DFT results

DFT-r2SCAN gives Ag₂MgGaS₄ (silver magnesium gallium sulfide) (space group I-4) a silver 4d density of states at the Fermi energy per eV per silver atom of 0.78, a gallium 4s density of states at the Fermi energy per eV per gallium atom of 0.007, a gallium 4p density of states at the Fermi energy per eV per gallium atom of 0.033 and a sulfur 3p density of states at the Fermi energy per eV per sulfur atom of 1.06.
DFT-r2SCAN gives Ba₂RhAu intermetallic (space group P2₁/m) a barium 5d density of states at the Fermi energy per eV per barium atom of 0.11, a rhodium 4d density of states at the Fermi energy per eV per rhodium atom of 0.17 and a gold 5d density of states at the Fermi energy per eV per gold atom of 0.022.
DFT-r2SCAN predicts that Ca₂NiP₂ (calcium nickel phosphide) (space group C2/m) has a calcium 3d density of states at the Fermi energy per eV per calcium atom of 0.18, a nickel 3d density of states at the Fermi energy per eV per nickel atom of 0.73 and a phosphorus 3p density of states at the Fermi energy per eV per phosphorus atom of 0.32.
DFT-r2SCAN gives Sr₃Pd₃Sn intermetallic (space group Cmcm) a strontium 4d density of states at the Fermi energy per eV per strontium atom of 0.46, a palladium 4d density of states at the Fermi energy per eV per palladium atom of 0.23, a tin 5s density of states at the Fermi energy per eV per tin atom of 0.062 and a tin 5p density of states at the Fermi energy per eV per tin atom of 0.61.